Computed values

Formula & Space group & Method & Volume of the conventional unit cell (6 atoms) [Å³] & Volume per atom [Å³] \\
\hline
ordered Pd2Ge0.5Sn0.5 & P-6m2, hexagonal & GGA-PBEsol & 93.48 & 15.58 \\